Calculated properties

Compound & Space group & Theory & Spectral extent of optical hyperbolicity [eV] & Average interband ε₂ between 800 and 2500 nm \\
\hline
BaCuSn3 & #107 & r2SCAN & 0.00 & 34 \\
LaPdAgZn & #160 & r2SCAN & 0.00 & 32 \\
La4Ag3Au & #25 & r2SCAN & 0.00 & 41 \\
Ca2Mg3Zn4 & #64 & r2SCAN & 0.00 & 48 \\
HfNi3Pt4 & #139 & r2SCAN & 0.00 & 59 \\
Mg2Ag3In & #65 & r2SCAN & 0.00 & 22 \\
CaGaSi & #187 & r2SCAN & 0.13 & 9.3 \\
CaNiSn4 & Cmcm & r2SCAN & 0.00 & 43 \\
Sr3Cu4Zn7 & #12 & r2SCAN & 0.00 & 30 \\
Sr3Rh7Ga2 & #166 & r2SCAN & 0.00 & 57 \\
CaIn4Ga2 & #65 & r2SCAN & 0.00 & 68 \\
Ca8Pd2Al & C2/m & r2SCAN & 0.00 & 35 \\
PtZn2 & Immm & r2SCAN & 0.00 & 12 \\
CrSiSe2F & #123 & r2SCAN & 0.00 & 17 \\
NaAg2Br4 & Imma & r2SCAN+rVV10 & 0.21 & 4.6 \\
Sr2Mg15In2 & #166 & r2SCAN & 0.00 & 68 \\